DFT results

| compound | space group | case | measured | functional | remark | result |
|---|---|---|---|---|---|---|
| ordered Sn₀.₂₅Ge₀.₁₂₅Si₀.₆₂₅ | Amm2, no. 38 | - | - | DFT (PBEsol) | - | B0 73 GPa |
| InSiTe | R3̄m, no. 166 | nitrogen-on-tellurium substitution, in the growth that favours it most | - | r²SCAN+rVV10 with HSE06 band edges | - | defect formation energy with EF halfway between the VBM and CBM 3.02 eV |
| BiAlO₃ (112̄0) (R3c)/TiO₂ (100) (P4₂/mnm) junction | - | - | - | r²SCAN+rVV10 | - | ideal work of separation (W_sep) 2.01 J/m2; minimum atom–atom distance between film and substrate 1.84 Å; dipole-induced potential shift at the interface -0.531 eV |
| Ga₄Ag₅Sr₂ | Fmmm, no. 69 | - | - | r2SCAN meta-GGA | - | CIELAB lightness L* 83; CIE a* 2; b* value 3; C*ab 3 |
| MnFeIr6 | P4/mmm | - | - | r2SCAN meta-GGA | - | volume magnetization μ0M 0.075 T; spin polarisation at the Fermi level -23 % |
| TiCaSiO₅ | C2/c, no. 15 | lithium-on-calcium substitution | - | r²SCAN with HSE06 band edges | - | zero-phonon transition energy for electron capture by the q = 0 defect 3.55 eV; reorganisation energy λ for electron capture by a centre of charge 0 1.71 eV; average phonon energy ⟨ħω⟩ for electron trapping at a defect of charge 0 67 meV; lower bound on the HR factor for electron capture at charge 0 25.6; classical barrier height Eb for radiationless electron capture at defect charge 0 0.49 eV; free-to-bound emission peak (radiative electron capture, initial q = 0) 1.84 eV |
| GaPd₂Mn | Fm3̄m, no. 225 | - | a = 6.18 Å (L2_1) | r2SCAN meta-GGA | - | volumetric mass density 9.589 g/cm3; average distance from each atom to its closest neighbor 2.668 Å; cell length a 6.160 Å; average distance from the Ga site to its 8 nearest neighbors 2.668 Å |
| BaNiAtO6 | C2 | - | - | HSE06 hybrid DFT | - | largest magnitude of the magnetisation integrated over one Ni-centred atomic sphere 0.90 μ_B |
| Hg3In4S | R-3m | - | - | r²SCAN+rVV10 | - | shear modulus μ 17 GPa; Young modulus 44 GPa |
| Hf₂MnIn₂S₆ | C2/m, no. 12 | - | - | DFT (PBEsol) | - | V/N 22.6 Å^3/atom |
| Zn₆AuIr₅ | Immm, no. 71 | - | - | r2SCAN meta-GGA | - | calculated SOC-corrected band gap 0.00 eV |
| MoTa₄HfSi₄ | P4/m, no. 83 | - | - | BEEF-vdW | - | V/N 15.9 Å^3/atom |
| Ga₂MnTeSe₃ | P1, no. 1 | - | - | r²SCAN+rVV10 | - | B0 39 GPa |
| PtAgCu6 | P4/mmm | neutral Pt-on-Ag antisite, 32-atom cell | - | rev-vdW-DF2 | - | DOS within ~0.4 eV of EF 0.320 states/eV per atom |
| Sn₁₂InMg₆ | R3̄, no. 148 | - | - | r2SCAN meta-GGA | - | average QTAIM atomic volume of Mg 8.1 Å3; average QTAIM atomic volume of In 29.3 Å3; average QTAIM atomic volume of Sn 34.0 Å3 |
| CaAs₃F₁₅ | P2₁2₁2₁, no. 19 | - | - | HSE06 hybrid DFT | - | calculated electronic band gap 7.20 eV |
| CuFe₃P₄O₁₆ | Pm, no. 6 | - | - | r²SCAN+U | - | hull distance 30 meV per atom; volumetric mass density 3.76 g/cm3 |
| Bi₄Pt₃Pd | P3̄m1, no. 164 | (101̄1) slab | - | DFT (PBEsol) | - | work function 4.20 eV |
| Co₂CaSrN₂ | Pmmm, no. 47 | temperature: 300 | - | Boltzmann equation in r²SCAN | - | r2SCAN average phonon linewidth-to-frequency ratio at room temperature 0.9 %; off-diagonal share of the lattice thermal conductivity at room temperature from r2SCAN Boltzmann transport 0.68 % |
| BiAsS₃ | Pnma, no. 62 | electrons in the conduction band | - | r²SCAN+SOC | The undoped crystal's own electrons and holes change the coefficient by 10 μV/K or more up to 10¹⁸ per cm³ at 900 K, and the second set's often at heavier doping and lower temperature too. Those values hang on the gap, and on giving electrons and holes the same relaxation time. r2SCAN usually makes a gap too narrow. HSE06 gives these bands a gap of 1.29 eV | 300 K Seebeck coefficient when doped to 1e+18 carriers per cubic centimeter -464 μV/K; 300 K Seebeck coefficient when doped to 1e+19 carriers per cubic centimeter -270 μV/K; 300 K Seebeck coefficient when doped to 1e+20 carriers per cubic centimeter -102 μV/K; 300 K Seebeck coefficient when doped to 1e+21 carriers per cubic centimeter -17 μV/K |
| AlLu₃O₆ | R3̄, no. 148 | (213̄4) slab, LuO termination above LuO₂, from the bulk band edges | - | r2SCAN meta-GGA | - | surface ionization potential (IP) 5.49 eV |
| Fe₂ScB₂ | I4/mmm, no. 139 | - | - | r2SCAN meta-GGA | - | volumetric mass density 5.69 g/cm3 |
| Na2SrOsCl8 | P2/m | - | - | r²SCAN+rVV10 shifted to the HSE06 gap | - | calculated absorption onset relative to the band gap 0.07 eV; optical absorption edge at 10 μm⁻¹ (direct transitions only) 2.74 eV; absorption coefficient at 589 nm from direct transitions 0.00 per μm; ideal PCE at 0.5 μm absorber thickness (direct transitions only) 10.3 % |
| GaNiY | P6̄m2, no. 187 | - | - | HSEsol | - | calculated electronic band gap 0.00 eV |